Calculated properties

Calculations on monoclinic FeNi$_5$ (P2/m) with DFT (r2SCAN) yield a net magnetic moment μ of 1.10 Bohr magnetons per atom.